We ran r²SCAN on Ce2NpTaN6 (P21/c) and found that its energy of formation is -1.52 eV per atom. We ran PET-OMat-S (machine-learned potential) on Na2LaBiSe4 (No. 10) and found that its shear modulus (Hill average) is 19.56 GPa, its Young's modulus (Hill average) is 49.16 GPa, its highest zone-centre vibration of the computed cell is 172.0 cm⁻¹, its Poisson's ratio (Hill average) is 0.257, its longitudinal speed of sound in a polycrystal is 3.390 km/s and its transverse speed of sound in a polycrystal is 1.940 km/s. We ran r2SCAN+rVV10 on Sc4MgSb5 (No. 71) and found that its mean interband ε2 from 800 to 2500 nm is 16. When Va_O in La3SbO3 (No. 12) (Wyckoff position 4i (0.31, 0, 0.59)) is calculated with r2SCAN with HSE06 band edges, the zero phonon line (electron capture at charge 0) is 0.65 eV and the classical barrier to nonradiative capture (electron capture at charge 0) is 0.00 eV. When Cd2TeSe (I-42d) is calculated with r²SCAN, the Frohlich mass (hole) is 0.49 m_e and the Frohlich mass (electron) is 0.092 m_e. When In5I5Br (No. 12) is calculated with r2SCAN+rVV10, the states at the Fermi level is 0.26 per eV per atom. When La2MnGa6 (No. 225) is calculated with r²SCAN, the states at the Fermi level per eV per atom of its element (La 5d) is 0.47, the states at the Fermi level per eV per atom of its element (La 4f) is 0.088, the states at the Fermi level per eV per atom of its element (Mn 3d) is 0.40, the states at the Fermi level per eV per atom of its element (Ga 4s) is 0.031 and the states at the Fermi level per eV per atom of its element (Ga 4p) is 0.20. When a dilute Si impurity in Ca4Ni3C5 (No. 12) is calculated with r²SCAN (remark: it replaces C), the heat of solution at saturation is 1.99 eV and the change of volume is 11.2 Å³ per solute atom. When a (110)-oriented ordered In0.5Al0.5Bi surface (No. 122) is calculated with r2SCAN+rVV10, the surface energy is 0.50 J/m². When a (112)-oriented Ga4GeSb2Se surface (No. 121) is calculated with r2SCAN+rVV10 (remark: may be polar), the surface energy is 0.75 J/m². We ran HSE06 with spin–orbit coupling on holes in Ba4Zr3TiO12 (P4/mmm) and found that its Seebeck coefficient at 900 K (doping 1e+18 per cm³) is 847 μV/K, its Seebeck coefficient at 900 K (doping 1e+19 per cm³) is 649 μV/K, its Seebeck coefficient at 900 K (doping 1e+20 per cm³) is 450 μV/K and its Seebeck coefficient at 900 K (doping 1e+21 per cm³) is 253 μV/K. When (H3O)LiSO4 (No. 33) is calculated with r²SCAN, the energy of formation is -1.45 eV per atom.